{"compound": "tetragonal ScPd9Al2", "space_group": "P4/mmm, No. 123", "method": "DFT-r2SCAN", "ħω_p [eV]": 4.18, "Fermi velocity vF (rms) [×10⁵ m/s]": 3.90, "λ × ρ0 [×10⁻¹⁶ Ω m²]": 12.9, "ωp,min [eV]": 3.36, "ωp,max [eV]": 4.54, "ρλ product along the best axis [×10⁻¹⁶ Ω m²]": 11.5}
{"compound": "Mg6In2Ga", "space_group": "C2/m", "method": "DFT-r2SCAN", "free-carrier plasma energy without interband screening [eV]": 6.55, "smallest principal Drude plasma energy ħω_p [eV]": 5.78, "lowest plasmon frequency [eV]": 11.59, "plasmonic quality factor −ε1/ε2 at 633 nm": 1.8, "solar absorptance αs (opaque) [%]": 14, "T_lum (film thickness 10 nm) [%]": 16}
{"compound": "hexagonal Mg2In", "space_group": "P-62m, No. 189", "method": "DFT-r2SCAN", "11 component of the elastic stiffness tensor in Voigt notation [GPa]": 61.5, "12 component of the elastic stiffness tensor in Voigt notation [GPa]": 43.2, "13 component of the elastic stiffness tensor in Voigt notation [GPa]": 39.0, "33 component of the elastic stiffness tensor in Voigt notation [GPa]": 52.0, "44 component of the elastic stiffness tensor in Voigt notation [GPa]": 13.5}
{"compound": "NaCaHCl2", "space_group": "P4/nmm", "method": "DFT-r2SCAN", "electron DOS effective mass [m₀]": 1.6, "Nc at 300 K [cm⁻³]": 5.1e+19, "splitting between the lowest and second-lowest conduction bands [eV]": 0.80, "effective mass (holes) [m₀]": 6.4, "DOS effective mass m*_DOS (holes) [m₀]": 7.2, "NV (300 K) [cm⁻³]": 4.8e+20}
{"compound": "Cu2Sc2S3Te", "space_group": "C2", "method": "DFT-PBEsol", "remark": "doubtful", "ε∞ (isotropic average)": 14.54, "isotropically averaged refractive index n(λ → ∞)": 3.813}
{"compound": "orthorhombic Ca2Pd2ZnGa", "space_group": "Ibam, No. 72", "method": "DFT-r2SCAN", "resistivity × MFP, worst axis [×10⁻¹⁶ Ω m²]": 44.6}
{"compound": "Ni3Rh4", "space_group": "Cm", "method": "DFT-r2SCAN", "fractional change in magnetic moment per fractional change in volume": 2.94, "modulus of hydrostatic compression [GPa]": 233}
{"compound": "triclinic Li2Ag4P6O18·2H2O", "space_group": "P-1, No. 2", "method": "DFT-r2SCAN", "electron DOS effective mass [m₀]": 0.59, "Nc at 300 K [cm⁻³]": 1.1e+19, "splitting between the lowest and second-lowest conduction bands [eV]": 1.78, "effective mass (holes) [m₀]": 14, "DOS effective mass m*_DOS (holes) [m₀]": 11, "NV (300 K) [cm⁻³]": 9.4e+20}
{"compound": "Bi2O2Te", "space_group": "I4/mmm", "method": "DFT-r2SCAN", "mean net atomic charge of Bi from Bader analysis [e]": 1.69, "mean net atomic charge of O from Bader analysis [e]": -1.24, "mean net atomic charge of Te from Bader analysis [e]": -0.90}
{"compound": "brownmillerite dicalcium aluminate", "system": "H in an interstitial position", "method": "r²SCAN with HSE06 band edges", "transition level (−/+) above Ev [eV]": 2.85, "transition level (−/+) below Ec [eV]": 2.45}
{"compound": "monoclinic Ba3CuPtO6", "space_group": "C2/c, No. 15", "method": "DFT-r2SCAN", "K0 [GPa]": 99}
{"compound": "monoclinic Au4Ag2Cd3", "space_group": "C2/m, No. 12", "system": "-0.8% biaxial strain in the (010) plane", "method": "PBEsol+D3(BJ)", "electronic DOS in a window of about ±0.2 eV centered on the Fermi energy [states/eV per atom]": 0.309}
{"compound": "orthorhombic CaMgB14", "space_group": "Imma, No. 74", "system": "(011) facet, outermost layer CaB2, subsurface 2 B, from the bulk band edges", "method": "DFT-r2SCAN", "surface ionization potential (IP) [eV]": 4.85}
{"compound": "orthorhombic La2NiGaSe5", "space_group": "Cmc21, No. 36", "method": "DFT-r2SCAN", "average volume of lanthanum atoms by Bader partitioning [Å3]": 21.6, "average volume of nickel atoms by Bader partitioning [Å3]": 13.5, "average volume of gallium atoms by Bader partitioning [Å3]": 14.2, "average volume of selenium atoms by Bader partitioning [Å3]": 30.4}
{"compound": "rhombohedral CsK2Au3P2", "space_group": "R-3m, No. 166", "method": "r²SCAN+rVV10", "mean net atomic charge of Cs from Bader analysis [e]": 0.75, "mean net atomic charge of K from Bader analysis [e]": 0.79, "mean net atomic charge of Au from Bader analysis [e]": -0.36, "mean net atomic charge of P from Bader analysis [e]": -0.63}
{"compound": "orthorhombic LaLuO3 (lanthanum lutetium oxide)", "space_group": "Ibca, No. 73", "method": "r²SCAN+U ΔSCF, scaled to measurement", "estimated E_abs (Ce³⁺, lowest 4f→5d) [eV]": 2.35}
{"compound": "CoTi4S8", "space_group": "C2/m", "method": "DFT-r2SCAN", "46 component of the elastic stiffness tensor in Voigt notation [GPa]": -7.6}
{"compound": "trigonal KInZrF6", "space_group": "P-31c, No. 163", "method": "DFT-r2SCAN", "size of the In NMR quadrupolar coupling CQ [MHz]": 50.7, "highest-frequency In NQR line [MHz]": 8.46, "electric field gradient Vzz at Zr [×10²¹ V/m²]": 4.41, "EFG asymmetry (Zr)": 0.00, "size of the Zr NMR quadrupolar coupling CQ [MHz]": 18.8, "highest-frequency Zr NQR line [MHz]": 5.63}
{"compound": "tetragonal Sr3SiO5 (tristrontium silicate)", "space_group": "P4/ncc, No. 130", "method": "DFT-r2SCAN", "remark": "without LO-TO splitting", "top zone-centre optical mode [1/cm]": 994}
{"compound": "V4AlSnC2", "space_group": "P-6m2", "method": "DFT-r2SCAN", "DOS at EF with SOC [per eV per atom]": 0.51}
{"compound": "tetragonal Mg2AgAu", "space_group": "P4/mmm, No. 123", "method": "DFT-r2SCAN", "PDOS(EF) of silver 4d orbitals per eV per atom of Ag": 0.027, "PDOS(EF) of gold 5d orbitals per eV per atom of Au": 0.043}
{"compound": "BaPd(SO4)2", "space_group": "C2/m", "system": "O vacancy, site 8j at 0.0 0.26 0.31, in the growth that favours it most", "method": "r²SCAN with HSE06 band edges", "remark": "further charges may be stable", "defect formation energy at mid-gap [eV]": 1.05}
{"compound": "cubic Rb4CePa3S12", "space_group": "Im-3m, No. 229", "method": "r²SCAN+rVV10", "ħω_p [eV]": 1.71, "Fermi velocity vF (rms) [×10⁵ m/s]": 3.06, "λ × ρ0 [×10⁻¹⁶ Ω m²]": 52.1}
{"compound": "tetragonal CuInTe2 (copper indium telluride)", "space_group": "I-42d, No. 122", "system": "substitutional Mn on the Cu site, 1 in 10", "method": "PBEsol+DMFT", "largest long-lived d-shell local moment in the paramagnetic state [Bohr magnetons]": 4.792, "largest instantaneous d-electron local moment [Bohr magnetons]": 4.816}